| Compound | Symmetry | Method | Result |
|---|---|---|---|
| monoclinic K2H5F7 | No. 14 | r2SCAN meta-GGA | C11 33.7 GPa; C12 14.1 GPa; C13 16.2 GPa; C22 29.4 GPa; C23 12.8 GPa; C33 36.0 GPa |
| monoclinic CH8BLiN2O | No. 15 | r²SCAN+rVV10 | C44 9.5 GPa; C55 9.3 GPa; C66 5.4 GPa; C15 -8.7 GPa; C25 -1.5 GPa; C35 -4.3 GPa |
| monoclinic Ni5Co3 | No. 10 | r2SCAN meta-GGA | C11 411 GPa; C12 176 GPa; C13 87.6 GPa; C22 295 GPa; C23 174 GPa; C33 410 GPa |
| tetragonal W4Nb4Ta | No. 139 | r2SCAN meta-GGA | C11 359 GPa; C12 170 GPa; C13 164 GPa; C33 383 GPa; C44 56.6 GPa; C66 55.2 GPa |